Simulation summary

Within self-consistent phonons (a learned potential corrected by r2SCAN+rVV10, on DFT's structure as the potential relaxed it when warm), NaPbSb (P63mc) (temperature: 300) is found to have a temperature above which the structure is dynamically stable by SCPH with a machine-learning potential corrected to r2SCAN of 0.0 K.